Simulation summary

## Sn<sub>2</sub>Cu<sub>3</sub>Ag<sub>3</sub> (space group Pm)
PET-OMat-S (machine-learned potential) results
conventional cell volume (8 atoms): 136.3 Å³

## Cd3Hg2Se5 (space group Imm2)
PET-OMAD-S (machine-learned potential) results
conventional cell volume: 567.9 Å³
number of formula units Z: 2